Calculations on CoNbF6 (space group P21/c) with r2SCAN+U yield a net magnetic moment of 0.00 μB per formula unit.
With r2SCAN+U, we obtain for PbCeV2O8 (space group I-4) a magnetic moment of 0.00 μB per formula unit.
Calculations on MnAg3S4 (space group I-42m) with HSE12s yield a net moment per formula unit of 2.0 μB.
Calculations on WIrGa (space group F-43m) with r2SCAN+rVV10 yield a magnetic moment of 0.00 μB/formula unit.
Calculations on Y6BiS3 (space group P21/m) with r2SCANh (remark: the magnetic order is undecided) yield a total spin moment per formula unit of 1.23 μB.
With HSE06, we obtain for orthorhombic Ca3Mn2O7 (space group Cmc21) a total magnetic moment per formula unit of 0.00 Bohr magnetons.
Calculations on AuAlWO6 (space group Pc) with r²SCAN yield a magnetic moment of 0.00 μB per formula unit.
With GGA-PBEsol, we obtain for Ti2MnAu2CoAl2 (space group P-4m2) (remark: doubtful) a magnetic moment per formula unit of 0.02 μB.